We ran r2SCAN on CoMnN2 in I-42d and found that its energy above the convex hull is 52 meV per atom, its energy of cohesion is 4.63 eV per atom, its density of states at the Fermi energy is 0.27 per eV per atom, its γ_bare is 2.56 mJ/(mol K²) and its volumetric mass density is 5.74 g/cm^3. We ran r2SCAN on Ba3MgPt2O9 in P-3m1 and found that its energy above the convex hull is 51 meV per atom, its energy of cohesion is 4.92 eV per atom, its density of states at the Fermi energy is 0.45 per eV per atom, its γ_bare is 15.8 mJ/(mol K²), its volumetric mass density is 8.09 g/cm^3 and its ΔH_f (incl. SOC) is -1.965 eV per atom. We ran r2SCAN on Sc2ZrZnN in P4/mmm and found that its energy above the convex hull is 28 meV per atom, its energy of cohesion is 5.05 eV per atom, its density of states at the Fermi energy is 0.38 per eV per atom, its γ_bare is 4.45 mJ/(mol K²) and its volumetric mass density is 5.10 g/cm^3. When LaSc5In3 in P-62m is calculated with r2SCAN, the energy above the convex hull is 50 meV per atom, the energy of cohesion is 3.91 eV per atom, the density of states at the Fermi energy is 0.74 per eV per atom, the γ_bare is 15.75 mJ/(mol K²) and the volumetric mass density is 5.33 g/cm^3. We ran r2SCAN on BaAgAu3 in Cmcm and found that its energy above the convex hull is 49 meV per atom, its energy of cohesion is 3.51 eV per atom, its density of states at the Fermi energy is 0.16 per eV per atom, its γ_bare is 1.85 mJ/(mol K²), its volumetric mass density is 11.34 g/cm^3 and its ΔH_f (incl. SOC) is -0.462 eV per atom. We ran r2SCAN+rVV10 on CuPt2F12 in P-1 and found that its energy above the convex hull is 0.0 meV per atom, its energy of cohesion is 3.29 eV per atom, its density of states at the Fermi energy is 0.55 per eV per atom, its γ_bare is 19.5 mJ/(mol K²), its volumetric mass density is 6.32 g/cm^3 and its ΔH_f (incl. SOC) is -1.520 eV per atom. When NbFeRhIr in I-4m2 is calculated with r2SCAN, the energy above the convex hull is 32 meV per atom, the energy of cohesion is 6.34 eV per atom, the density of states at the Fermi energy is 0.46 per eV per atom, the γ_bare is 4.28 mJ/(mol K²), the volumetric mass density is 12.71 g/cm^3 and the ΔH_f (incl. SOC) is -0.423 eV per atom. When CaRhP in P213 is calculated with r2SCAN, the energy above the convex hull is 0.0 meV per atom, the energy of cohesion is 4.79 eV per atom, the density of states at the Fermi energy is 0.21 per eV per atom, the γ_bare is 1.50 mJ/(mol K²) and the volumetric mass density is 4.93 g/cm^3.